Formula & Theory & Remark & Cahill–Pohl κ_min at 300 K [W/mK] & High-T Cahill-Watson-Pohl minimum thermal conductivity [W/mK] & Longitudinal sound velocity [km/s] & Transverse sound velocity [km/s] \\
\hline
amorphous La2O3-Nb2O5-B2O3-SiO2-MgO (19.4 mol% B2O3, 8.1 mol% SiO2, 6.6 mol% La2O3 and 3.5 mol% Nb2O5, balance MgO) & r2SCAN+rVV10 & a learned potential made the glass & 1.2 & 1.4 & 6.15 & 3.17 \\